Computed values

Q: What does r²SCAN give for Au₄PdBa₅ in P4/mmm?
A: The ρλ along the worst axis is 18.0 ×10⁻¹⁶ Ω m².

Task: estimate the r²SCAN result for Ga₃Zn₄CaSr₂ in P4̄m2.
Answer: ρλ along the worst axis 20.1 ×10⁻¹⁶ Ω m²

Q: What does r²SCAN give for Ga₄Zn₃NiCa₂ in P4̄m2?
A: The ρλ along the worst axis is 19.3 ×10⁻¹⁶ Ω m².

Task: estimate the r²SCAN result for RuTmSi in Pnma.
Answer: ρλ along the worst axis 28.8 ×10⁻¹⁶ Ω m²